Calculated properties

| crystal | symmetry | theory | result |
|---|---|---|---|
| trigonal CdCuS₂ | P3m1, no. 156 | PBE+D3(BJ) | cell volume V 167.1 Å³; number of formula units Z 2; volume per atom 20.89 Å³ |
| orthorhombic RbMnO₂ | Pnma, no. 62 | DFT-r2SCAN | cell volume V 280.3 Å³; number of formula units Z 4 |